PBEsol+DMFT predicts that VGeO4 (Cmmm) has a Sommerfeld constant of 61.14 mJ/(mol K²).

r2SCAN, quasi-harmonic to first order, at constant pressure, with the electrons' part, if any predicts that CrF3 (R-3c) has a r2SCAN isobaric heat capacity at 300 K of 80.0 J/(mol K). As measured, it has a heat capacity of 78.7 J/(mol K) (298 K).